[r²SCAN] LiCdPO₄ (Pna2₁, no. 33): specific heat at constant volume at 298 K = 0.568 J/(g K)
[r2SCAN with spin–orbit coupling] Tl2TeO3 (P21/c): spin splitting of the valence band = 0.00 meV, valence-band spin-splitting coefficient α = 0.00 eV Å, conduction-band spin splitting = 0.00 meV, spin-splitting parameter α of the conduction band = 0.00 eV Å
[r²SCAN] Gd2Si2O7 (Pnma), (100) surface, ending in 2 O over Si, from the bulk band edges: surface ionization potential = 8.2 eV
[r²SCAN] VZn8 (I4/mmm): 3d-projected electron count per V site in the occupied bands = 4.3, normalized first moment of the occupied V 3d projected density of states about E_F = -1.60 eV, 3d-projected electron count per Zn site in the occupied bands = 10, normalized first moment of the occupied Zn 3d projected density of states about E_F = -7.91 eV
[r2SCAN+U] CrSnSbO₆ (P4₂nm, no. 102): nearest-neighbour Cr–O distance = 1.99 angstrom, nearest-neighbour Sb–O distance = 1.99 angstrom, nearest-neighbour Sn–O distance = 2.05 angstrom
[r²SCAN] Pd16S7 (I-43m): superconducting gap Δ = 0.27 meV, relative variation of the superconducting energy gap Δ = 28 %, λ_L = 130 nm, coherence length = 90 nm, Sommerfeld constant γ including the electron-phonon factor (1 + λ) = 57 mJ/(K² mol of formula units), density of states at the Fermi level for both spins = 0.66 per eV per atom
[r2SCAN+rVV10] C10H12N6O2 (P21/c): bulk modulus B = 17 GPa
[r2SCAN+rVV10] C₀.₅₆H₀.₄₄ glass (ρ = 1.779 g/cm³) (remark: a learned potential made the glass): specific heat capacity in the harmonic approximation at 500 K = 1.73 J/(g K), specific heat capacity in the harmonic approximation at 600 K = 1.99 J/(g K)
[r²SCAN] Ni15Al4Sn (P4/mmm): ΔH_f = -0.4 eV atom⁻¹
[r²SCAN] La2Rh6B (Fm-3m): ε_2 at 3 eV excluding the intraband (Drude) term = 9.5, ε_2 at 5 eV excluding the intraband (Drude) term = 16
[r²SCAN] Cs₂MgGe₃Se₈ (P2₁2₁2₁, no. 19): ΔH_f = -0.9 eV atom⁻¹
[a learned potential, on a structure that the potential relaxed and DFT didn't] Ni2AlS4 (Imma): MLIP-relaxed volume (no DFT relaxation) = 15.97 Å³ per atom, ΔE_f with both energy and relaxation from an ML potential instead of DFT = -0.710 eV atom⁻¹, ML-potential decomposition energy (negative if stable, structure relaxed by the potential and not by DFT) = 57 meV per atom
[r²SCAN] HoHg₂ (P6/mmm, no. 191): ε_2 at 0.5 eV excluding the intraband (Drude) term = 18, ε_2 at 0.75 eV excluding the intraband (Drude) term = 17, ε_2 at 1 eV excluding the intraband (Drude) term = 19, ε_2 at 1.25 eV excluding the intraband (Drude) term = 25, ε_2 at 1.5 eV excluding the intraband (Drude) term = 21, ε_2 at 2 eV excluding the intraband (Drude) term = 17
[HSE06] Zn₄O(SeO₄)₃ (F-43c, no. 219): theoretical minimum direct band gap = 5.54 eV, bandgap calculated with spin–orbit coupling (SOC) = 5.48 eV, crystallographic density D_x = 2.47 g/cm³, ΔE vs. competing phases = 14 meV per atom
[r2SCAN+rVV10] P63/mmc Mg(0001) on P63/m Si3N4(11-20), fit 3 (remark: this method failed a lab check: work of separation): interfacial work of separation = 2.58 J m-2
[r²SCAN] Zr5RuRh2 (Pbam): electric field gradient V_zz at Ru = -2.71 ×10²¹ V/m², electric field gradient asymmetry η at the ruthenium nucleus = 0.16, absolute value of the nuclear quadrupole coupling constant of ruthenium = 30.1 MHz, highest zero-field quadrupole resonance frequency of the Ru nuclei = 8.99 MHz, electric field gradient V_zz at Rh = -2.36 ×10²¹ V/m², electric field gradient asymmetry η at the rhodium nucleus = 0.37
[r2SCAN with HSE06 band edges] Li₈N₂Te (I4₁md, no. 109), Si(N) defect (remark: further charges may be stable): zero-phonon line for hole capture in charge state -1 = 2.00 eV, relaxation energy E_rel (hole capture, initial charge -1) = 0.54 eV, average phonon energy ⟨ħω⟩ for hole trapping at a defect of charge -1 = 66 meV, Huang–Rhys factor S (lower bound, hole capture, q = -1) = 8.2, emission peak energy for radiative hole capture in charge state -1 = 1.46 eV
[r²SCAN] Rh₂PtZn₃ (P-3m1, no. 164): resistivity–mean free path product along the worst axis = 12.9 ×10⁻¹⁶ Ω m²
[r²SCAN] Hf₆CN₅ (C2/m, no. 12), Os at infinite dilution: solution energy of Os relative to its pure element = 3.43 eV, osmium solution energy E_sol at saturation = 3.43 eV, ΔV_rel(Os) = -3.2 Å3
[r²SCAN] hexagonal lanthanum(III) oxide, (V(La)–Ge(La)) defect complex (remark: the host may rearrange around Ge_La–v_La(0); Ge_La–v_La can rearrange into a lower defect): trap level E_t − E_v (0/-2) = 0.53 eV
[r²SCAN] Mg₂CuIn (I4/mmm, no. 139): ε_2 at 0.5 eV excluding the intraband (Drude) term = 115, ε_2 at 0.75 eV excluding the intraband (Drude) term = 67, ε_2 at 1 eV excluding the intraband (Drude) term = 42, ε_2 at 1.25 eV excluding the intraband (Drude) term = 24, ε_2 at 1.5 eV excluding the intraband (Drude) term = 17, ε_2 at 2 eV excluding the intraband (Drude) term = 18
[HSE12s+SOC] Sc₄NO₃ (Pm-3m, no. 221): theoretical VBM–CBM gap = 0.0 eV
[HSE06 with spin–orbit coupling] ordered Ga₀.₈₇₅Al₀.₁₂₅Sb (F-43m, no. 216), electron carriers: maximum power factor per unit relaxation time (PF/τ) at 300 K = 9.3 ×10¹⁰ W/(m K² s), maximum power factor per unit relaxation time (PF/τ) at 600 K = 35 ×10¹⁰ W/(m K² s), maximum power factor per unit relaxation time (PF/τ) at 900 K = 72 ×10¹⁰ W/(m K² s)
[PBEsol+DMFT] Sr₃Fe₂GaO₉ (P-3m1, no. 164): max. long-lived d moment (PM state) = 3.349 μB, largest instantaneous d-shell magnetic moment = 3.562 μB